Compound & Symmetry & Method & Result \\
\hline
B6As2P & Fddd & r2SCAN+rVV10 & unit-cell volume (Z = 16) 1765 Å³ \\
Mg6FeS6O2 & I4/mmm & GGA-PBEsol & unit-cell volume 490.9 Å³; number of atoms in the cell 30 \\
Fe$_2$Pt$_3$ & Fdd2 & PET-OMat-S (machine-learned potential) & unit-cell volume (Z = 8) 584.0 Å³ \\
ZrPdZn$_2$ & Imm2 & r²SCAN & unit-cell volume (Z = 2) 128.5 Å³ \\
Be$_2$NF & Ima2 & GGA-PBE & unit-cell volume 153.1 Å³; number of atoms in the cell 16 \\
PtPdCo$_2$ & Cmmm & PET-OMat-S (machine-learned potential) & unit-cell volume (8 atoms) 106.9 Å³; volume per atom 13.36 Å³ \\
K$_2$BaSnI$_6$ & R3 & r2SCAN+SOC & unit-cell volume (hexagonal axes) 1477 Å³; number of formula units Z 3; volume per atom 49.24 Å³ \\
CdAlAsSe & R3m & r2SCAN+D3(BJ) & unit-cell volume (hexagonal axes, 12 atoms) 300.1 Å³ \\